Computed values

r²SCAN+rVV10 with HSE06 band edges predicts that a P vacancy (V_P) in orthorhombic HfP2S6 (Fdd2, No. 43) (at the allowed chemical potentials that minimize its formation energy) has a formation energy at the VBM for charge state +3 of 1.76 eV, a formation energy at the VBM for charge state +2 of 1.69 eV, a formation energy at the VBM for charge state +1 of 0.80 eV, a formation energy at the VBM for charge state 0 of 2.18 eV and a formation energy at the VBM for charge state -1 of 3.89 eV.